When MoRu2Si (space group P4/mmm) is calculated with PET-MAD-S 1.6 (machine-learned potential), the elastic constant C44 is 118.9 GPa, the Poisson's ratio (Hill average) is 0.305, the longitudinal speed of sound in a polycrystal is 6.222 km/s, the transverse speed of sound in a polycrystal is 3.298 km/s and the elastic Debye temperature is 461.8 K. We ran r²SCAN on Ag5Al5Ba2 (space group Pmmm) and found that its unscreened plasma energy of free electrons is 4.45 eV, its least unscreened plasma energy over polarisations is 3.42 eV, its lowest plasmon is 10.66 eV, its plasmonic quality −ε1/ε2 at 633 nm is 0.29, its sunlight absorbed by an opaque piece is 37 % and its daylight through a 10 nm film is 24 %. We ran r²SCAN on GeMnNi5 (space group P4/mmm) and found that its volume is 12.0 Å³/atom. We ran r²SCAN on TiVMoZn (space group P4mm) and found that its resistivity times mean free path along worst axis is 24.0 ×10⁻¹⁶ Ω m².